Formula, Space group, Method, Result
PuPaLi₂Cl₈, No. 2, r²SCAN+rVV10, magnetic moment on the protactinium atom 1.24 μB; magnetic moment on the plutonium atom 5.14 μB
MnZrSi, No. 189, r2SCAN, magnetic moment on the zirconium atom -0.34 μB; magnetic moment on the manganese atom 3.25 μB
Co₆Fe₅Mn, No. 71, r2SCAN, magnetic moment on the manganese atom 3.39 μB
Cu₂Pd₇Fe₂, No. 12, r2SCAN, magnetic moment on the iron atom 3.46 μB; magnetic moment on the copper atom 0.06 μB
PuRbGe₂Cl₈, No. 2, r²SCAN+U, magnetic moment on the plutonium atom 4.70 μB
Pb₂CuB₂O₆, No. 14, r2SCAN, magnetic moment on the copper atom 0.67 μB
MnYB, No. 129, r²SCAN+rVV10, magnetic moment on the manganese atom 2.09 μB; magnetic moment on the boron atom -0.15 μB
VF4, Cmmm, r²SCAN+U+rVV10, magnetic moment on the vanadium atom 0.77 μB
CeRbSe₄, No. 125, r²SCAN+rVV10, magnetic moment on the cerium atom 0.95 μB
Zn₃Pd₁₂Mn, No. 123, r2SCAN, magnetic moment on the manganese atom 4.14 μB
Al₂Cu₄ZrSr, No. 187, r2SCAN, magnetic moment on the strontium atom 0.05 μB; magnetic moment on the zirconium atom 0.05 μB
NiCo₂Pa, No. 123, r2SCAN, magnetic moment on the protactinium atom -0.27 μB; magnetic moment on the cobalt atom 0.54 μB; magnetic moment on the nickel atom 0.13 μB
Rh₃CuO₆, No. 146, r2SCAN, magnetic moment on the copper atom 0.74 μB
CoFe₅Ta₆, No. 71, r2SCAN, magnetic moment on the cobalt atom 1.54 μB
CaAc2RhO6, P21/c, r2SCAN, magnetic moment on the rhodium atom 0.55 μB
RuSr₂LiO₆, No. 14, r2SCAN, magnetic moment on the ruthenium atom 0.55 μB